Computed values

| formula | symmetry | functional | maximum energy harvesting figure of merit e31,f²/ε [GPa] | hydrostatic piezoelectric charge coefficient [pC/N] | highest piezoelectric charge constant in shear [pC/N] | maximum thickness-shear mode (TSM) coupling k² [%] |
|---|---|---|---|---|---|---|
| triclinic Li2AlCl5 | P-1 | a symmetry test for piezoelectricity | 0.0 | 0.0 | 0.0 | 0.0 |